Fe8O9 (P-1)
functional: r2SCAN+U shifted to the HSE06 gap
theoretical absorption onset relative to the band gap: 0.10 eV
direct-transition absorption onset at α = 10 × 10⁴ cm⁻¹: 2.10 eV
α at 589 nm (direct transitions only): 11 per μm
ideal PCE at 0.5 μm absorber thickness (direct transitions only): 21.3 %

Ca$_2$CoRu$_3$B$_4$ (#115), Co–Ru antisite pair, charge: 0
functional: r2SCAN
energy cost of swapping two nearby atoms: -0.32 eV

amorphous As$_{39}$S$_{61}$
functional: r2SCAN+rVV10
remark: a learned potential made the glass
isochoric specific heat capacity from harmonic phonons at 100 K: 0.285 kJ/(kg K)
isochoric specific heat capacity from harmonic phonons at 150 K: 0.367 kJ/(kg K)
isochoric specific heat capacity from harmonic phonons at 200 K: 0.415 kJ/(kg K)
isochoric specific heat capacity from harmonic phonons at 250 K: 0.444 kJ/(kg K)
isochoric specific heat capacity from harmonic phonons at room temperature: 0.462 kJ/(kg K)
isochoric specific heat capacity from harmonic phonons at 400 K: 0.482 kJ/(kg K)

KGdTeSe (#160)
functional: r2SCAN+rVV10
barycentre of the filled part of the Te 5s band referenced to the valence band edge E$_v$: -9.93 eV
number of 5p electrons per tellurium atom in filled states: 4.8
barycentre of the filled part of the Te 5p band referenced to the valence band edge E$_v$: -1.44 eV
number of 4p electrons per selenium atom in filled states: 4.9
barycentre of the filled part of the Se 4p band referenced to the valence band edge E$_v$: -2.12 eV

Y$_2$Pd (#62)
functional: r2SCAN
density of electronic states at ε$_F$: 1.07 per eV per atom

ZnAl (R-3m)
functional: r2SCAN
electron–phonon coupling constant λ: 0.43
relative contribution of the three lowest phonon branches to λ: 30 %
superconducting critical temperature T$_c$: 0.49 K
superconducting critical temperature T$_c$ (anisotropic calculation): 0.51 K
T$_c$^McMillan: 0.61 K
critical temperature T$_c$ estimated with the Allen–Dynes equation: 0.62 K

ZrV$_2$Te$_6$, bismuth-for-tellurium substitution (Bi$_\text{Te}$) (next to 2 V and 1 Zr) in a sheet, 1/18 substitution
functional: HSE06
near-Fermi-level density of states (DOS, window half-width ≈ 0.4 eV): 0.218 states/eV per atom
spin polarization ratio near the Fermi energy: 15.99 %
maximum local spin moment: 2.057 μ_B

PbIn$_2$Br$_8$ (#15)
functional: r2SCAN+rVV10
number of 4p electrons per bromine atom in filled states: 5.3
barycentre of the filled part of the Br 4p band referenced to the valence band edge E$_v$: -1.46 eV